Sn3Zn3Cu6Se4S8 (No. 8), Va_{Se}^× by HSE06 hybrid DFT → change of the net moment by a vacancy 0.00 μB
CrVGeC (No. 164), Va_{C}^× by r2SCAN meta-GGA → change of the net moment by a vacancy 0.00 μB
Sc3BiS6 (No. 11), Va_{S}^× by r2SCAN meta-GGA → change of the net moment by a vacancy 0.00 μB
pyrochlore Ru2Ca2O7, Va_{O}^× by r2SCAN meta-GGA → change of the net moment by a vacancy 0.00 μB
Ti2ScN3 (No. 71), Va_{N}^× by r2SCAN meta-GGA → change of the net moment by a vacancy 0.00 μB
AlZnMgAgTe4 (No. 82), Va_{Te}^× by r2SCAN+rVV10 → change of the net moment by a vacancy 0.00 μB
Ti5N4 (No. 87), Va_{N}^× by r2SCAN meta-GGA → change of the net moment by a vacancy 0.40 μB
BiGaS3 (Ama2), neutral S vacancy by HSE06+D3 → change of the net moment by a vacancy 0.00 μB
Ba2ZnNiO5 (P-62m), neutral O vacancy by r2SCAN+U → change of the net moment by a vacancy 0.00 μB
Zn2Cd2PSeSBr (No. 17), Va_{Cd}^× by r2SCAN meta-GGA → change of the net moment by a vacancy 0.00 μB
Cr3Al2O12 (No. 14), Va_{O}^× by r2SCAN meta-GGA → change of the net moment by a vacancy 0.00 μB
ScAlB2O6 (No. 148), Va_{O}^× by HSE06 hybrid DFT → change of the net moment by a vacancy 0.00 μB
Mg2Ca7Sb2Te6 (No. 164), Va_{Te}^× by r2SCAN+rVV10 → change of the net moment by a vacancy 0.00 μB
Pt3Si4 (No. 12), Va_{Pt}^× by r2SCAN meta-GGA → change of the net moment by a vacancy 0.00 μB
MgRuO4 (P2/c), neutral O vacancy by r2SCAN meta-GGA → change of the net moment by a vacancy 0.08 μB